{"compound": "ScMgGe2", "space_group": "P4/mmm", "method": "r2SCAN", "unit cell volume (Z = 1) [Å³]": 73.64}
{"compound": "La2Au4AgAl", "space_group": "R-3m", "method": "MACE-MPA-0 (machine-learned potential)", "unit cell volume (hexagonal axes) [Å³]": 549.0, "number of formula units Z": 3}
{"compound": "beta-copper(I) iodide", "space_group": "P63mc", "method": "PW91", "unit cell volume [Å³]": 113.0, "number of atoms in the cell": 4}
{"compound": "ScAlO3", "space_group": "R3c", "method": "PBEsol", "unit cell volume (hexagonal axes) [Å³]": 292.1, "number of atoms in the cell": 30, "volume per atom [Å³]": 9.736}
{"compound": "Cd2Al2Se3Te2", "space_group": "P-3m1", "method": "r2SCAN+D3(BJ)", "unit cell volume (Z = 1) [Å³]": 244.0, "volume per atom [Å³]": 27.11}
{"compound": "Cd3Co2O6", "space_group": "C2/m", "method": "r2SCAN", "unit cell volume [Å³]": 264.4, "number of atoms in the cell": 22}
{"compound": "Gd2CrO6", "space_group": "I-42m", "method": "r2SCAN", "unit cell volume (18 atoms) [Å³]": 253.9, "volume per atom [Å³]": 14.11}
{"compound": "W3Ru", "space_group": "Immm", "method": "SevenNet-l3i5 (machine-learned potential)", "unit cell volume [Å³]": 126.4, "number of formula units Z": 2}